Simulation summary

- EuPdPtAl2 (P4/nmm), 151Eu Mössbauer spectrum: r²SCAN δ_IS (Eu, rel. to EuF3) -7.5 mm/s, europium nuclear quadrupole coupling e²Qq 6.85 mm/s, main component V_zz of the EFG tensor at Eu 5.45 ×10²¹ V/m², η_Q(Eu) 0.06
- CmPdCuSi2 (I-4m2): r²SCAN size of the spin moment μ_S per curium atom with spin-orbit interaction included 6.71 μB
- interface of Al0.5Ga0.5N with aluminum nitride grown on AlN(0001): HSE06 + spin-orbit coupling ΔE_c (AlN relative to Al0.5Ga0.5N) 0.818 eV, computed E_g(Al0.5Ga0.5N) 4.367 eV, computed E_g(AlN) 5.636 eV
- C18H16N2O4 (P-1), -3% biaxial strain in the (100) plane, other dimensions held: r²SCAN (remark: doubtful) average electron effective mass 3.30 m_e
- O66.67Zr33.33 glass, interstitial Li atom (Li_i): HSE (remark: this method failed its lab check; a learned potential made the glass; the carrier often lies away from the defect) site-to-site standard deviation of the ε(+1/0) transition level relative to the valence band maximum 0.13 eV
- (ZnO)0.58(SiO2)0.3(WO3)0.12 glass: r²SCAN+rVV10 (remark: a learned potential made the glass) specific heat capacity in the harmonic approximation at 100 K 0.221 kJ/(kg K), specific heat capacity in the harmonic approximation at 150 K 0.314 kJ/(kg K), specific heat capacity in the harmonic approximation at 200 K 0.385 kJ/(kg K), specific heat capacity in the harmonic approximation at 250 K 0.440 kJ/(kg K), specific heat capacity in the harmonic approximation at 300 K 0.484 kJ/(kg K), specific heat capacity in the harmonic approximation at 400 K 0.545 kJ/(kg K)
- SrCr2P2 (I4/mmm): r²SCAN axial strain ε_a (%) at a volume strain of 1% 0.29, relative change in cell parameter c (%) for a relative volume change of 1% 0.41
- TlSrO2Cl (P21/m): r²SCAN distance to the convex hull 61 meV atom⁻¹, E_coh 4.01 eV per atom, ρ_calc 5.06 g/cm^3, formation energy per atom including spin-orbit coupling -1.823 eV per atom
- orthorhombic Y3GaO6(110) covered by β-TeO3(01-12): r²SCAN+rVV10 with HSE06 band edges ΔE_v (TeO3 relative to Y3GaO6) -1.77 eV, ΔE_c (TeO3 relative to Y3GaO6) -4.06 eV
- (Al2O3)0.252(Ta2O5)0.211(HfO2)0.374(La2O3)0.163 glass: r²SCAN+rVV10 (remark: a learned potential made the glass) average Born effective charge of Al 2.97 e, average Born effective charge of Hf 4.79 e, average Born effective charge of La 4.21 e, average Born effective charge of O -2.27 e, average Born effective charge of Ta 5.34 e
- Ba2 P1 Sb2 Sc2 (I4/mmm, No. 139): r²SCAN+rVV10 barium 5d density of states at the Fermi energy per eV per barium atom 1.06, scandium 3d density of states at the Fermi energy per eV per scandium atom 1.42, antimony 5s density of states at the Fermi energy per eV per antimony atom 0.010, antimony 5p density of states at the Fermi energy per eV per antimony atom 0.088, phosphorus 3p density of states at the Fermi energy per eV per phosphorus atom 0.098
- orthorhombic Na2PtO2(001) covered by ε-GaSe(0001), fit 3: r²SCAN+rVV10 with HSE06 band edges ΔE_v (GaSe relative to Na2PtO2) -0.549 eV, ΔE_c (GaSe relative to Na2PtO2) -1.96 eV